Simulation summary

With HSE06 with spin-orbit coupling where it matters, over all directions, we obtain for In4SnSe8 (space group R3m) an electron effective mass of 0.09 m_e.
Calculations on Mg2CdZnO4 (space group I-42m) with LDA yield an electron effective mass of 0.22 m_e.
With r²SCAN, we obtain for tetragonal Ca4O10Ti3 (space group #139) an electron effective mass of 0.66 m_e.
With r²SCAN+rVV10, we obtain for monoclinic Cl4NaRh (space group #15) an electron effective mass of 4.60 m_e.
With PBEsol, we obtain for rhombohedral Al2InN5Sc2 (space group #166) an electron effective mass of 0.41 m_e.
Calculations on monoclinic Cd2S2SeTeZn2 (space group #8) with LDA yield an electron effective mass of 0.09 m_e.
With r²SCAN+rVV10, we obtain for monoclinic AgF9O2W2 (space group #13) an electron effective mass of 12.00 m_e.
Calculations on LiRa2IO6 (space group Fm-3m) with r²SCAN yield an electron effective mass of 0.57 m_e.
Calculations on monoclinic C4H12Cl2PtS2 (space group #14) with vdW-DF-C09 yield an electron effective mass of 1.34 m_e.
Calculations on rhombohedral ordered Ga0.2Sc0.8N (space group #166) with PBEsol (remark: doubtful: the gap is so narrow that the bands may be inverted) yield an electron effective mass of 0.29 m_e.
With r²SCAN+rVV10, we obtain for triclinic C14H18F6N2O2 (space group #2) an electron effective mass of 9.20 m_e.
Calculations on β-CCuNS (space group #160) (uniaxial [11-20] strain of +0.8%) with PBEsol (remark: doubtful) yield an electron effective mass of 1.39 m_e.
Calculations on Li3BN2 (space group I41/amd) with r²SCAN yield an electron effective mass of 0.87 m_e.
With r²SCAN+rVV10, we obtain for tetragonal BaIn2Se4 (space group #97) an electron effective mass of 0.35 m_e.
With r²SCAN+rVV10, we obtain for cubic Br12Cs4Ge3Sn (space group #229) an electron effective mass of 0.25 m_e.
Calculations on tetragonal Br7Cs3Mn (space group #127) with r²SCAN+U+rVV10 yield an electron effective mass of 4.20 m_e.
Calculations on monoclinic Na2O26PdS8 (space group #14) with r²SCAN yield an electron effective mass of 45.00 m_e.
Calculations on tetragonal BeS5Zn4 (space group #119) with r²SCAN yield an electron effective mass of 0.25 m_e.
With r²SCAN, we obtain for tetragonal CdF2Se2Sr2 (space group #115) an electron effective mass of 0.30 m_e.
With r²SCAN, we obtain for cubic S8Ta4Zn (space group #216) an electron effective mass of 0.89 m_e.
With r²SCAN, we obtain for monoclinic BaH2N2Sr3 (space group #8) an electron effective mass of 1.30 m_e.
With r²SCAN+rVV10, we obtain for monoclinic Bi3IrS6 (space group #11) an electron effective mass of 0.69 m_e.
Calculations on hexagonal silver bifluoride (space group #194) ((0001) biaxial strain, ε∥ = +2.4%, ε⊥ = 0) with MS1 yield an electron effective mass of 0.59 m_e.
With PBEsol, we obtain for In2GaAlO6 (space group R-3) an electron effective mass of 0.23 m_e.